{"formula": "tetragonal ZrNbCO", "sg": "#123", "xc": "GGA-PBEsol", "room-temperature resistivity [μΩ cm]": 24.1}
{"formula": "monoclinic LaY2N3", "sg": "#12", "case": "holes", "xc": "r2SCAN + SOC", "remark": "The undoped crystal's own electrons and holes change the coefficient by 10 μV/K or more up to 10¹⁸ per cm³ at 600 K and up to 10¹⁹ at 900 K, and the second set's often at heavier doping and lower temperature too. Those values, of which some even have their sign reversed, hang on the gap, and on giving electrons and holes the same relaxation time. r2SCAN usually makes a gap too narrow. HSE06 gives these bands a gap of 1.04 eV", "maximum power factor divided by relaxation time at 300 K [×10¹⁰ W/(m K² s)]": 34, "maximum power factor divided by relaxation time at 600 K [×10¹⁰ W/(m K² s)]": 90, "maximum power factor divided by relaxation time at 900 K [×10¹⁰ W/(m K² s)]": 120}
{"formula": "Mg3Zn2Ga3", "sg": "Pmmm", "xc": "r²SCAN", "mean atomic volume [Å³ per atom]": 17.4}
{"formula": "TiTaW6", "sg": "Amm2", "xc": "SevenNet-0 (machine-learned potential)", "GH [GPa]": 43.21, "polycrystalline Young's modulus (Hill) [GPa]": 122.8, "Poisson's ratio νH in the Hill approximation": 0.421, "polycrystalline longitudinal sound velocity [km s⁻¹]": 4.339, "polycrystalline transverse sound velocity [km s⁻¹]": 1.599, "Debye temperature from elastic constants [K]": 212.9}
{"formula": "trigonal TlBaUBr6", "sg": "#163", "xc": "r2SCAN+U", "ΔHf [eV/atom]": -1.83}
{"formula": "trigonal KLiPuCl6", "sg": "#163", "xc": "r2SCAN+U", "Pu magnetic moment [μB]": 3.86}
{"formula": "monoclinic Sc4Co2In5", "sg": "#10", "xc": "r²SCAN", "remark": "metallic, and in good metals electrons carry most of the heat", "ratio of bulk modulus to shear modulus": 1.67, "speed of sound (longitudinal) [km s⁻¹]": 4.62, "transverse speed of sound [km s⁻¹]": 2.66, "Debye sound velocity vD [km s⁻¹]": 2.96, "Debye temperature (ΘD) [K]": 322, "minimum phonon thermal conductivity [W/(m K)]": 0.74}
{"formula": "hexagonal calcium fluoride phosphate (Ca5(PO4)3F)", "sg": "#176", "xc": "r²SCAN", "frequency ω of the strongest infrared-active mode [1/cm]": 1034, "IIR of the strongest band [km/mol]": 4429, "sum of IR intensities [km/mol]": 12723, "largest ωLO among the polar modes [1/cm]": 1128}
{"formula": "Sc2Pd6Al", "sg": "R-3m", "xc": "r²SCAN", "electric field gradient Vzz at Sc [×10²¹ V/m²]": 1.74, "(Vxx − Vyy)/Vzz at the Sc site": 0.00, "magnitude of the Sc quadrupole coupling constant [MHz]": 9.28, "highest ν_NQR(Sc) [MHz]": 1.99, "electric field gradient Vzz at Pd [×10²¹ V/m²]": -9.44, "(Vxx − Vyy)/Vzz at the Pd site": 0.08}
{"formula": "triclinic RbMn(PO4)2", "sg": "#2", "xc": "r2SCAN+U", "theoretical smallest direct band-gap energy Eg,dir [eV]": 0.20}
{"formula": "cubic Ni10GaB3", "sg": "#225", "xc": "r²SCAN", "interband contribution to ε2 at 0.5 eV": 93, "interband contribution to ε2 at 0.75 eV": 67, "interband contribution to ε2 at 1 eV": 57, "interband contribution to ε2 at 1.25 eV": 38, "interband contribution to ε2 at 1.5 eV": 28, "interband contribution to ε2 at 2 eV": 20}
{"formula": "LaY2MgCo", "sg": "P4/mmm", "xc": "r²SCAN", "optical dielectric constant (real part, 633 nm)": -5.4, "imaginary part of the dielectric function at 633 nm": 14}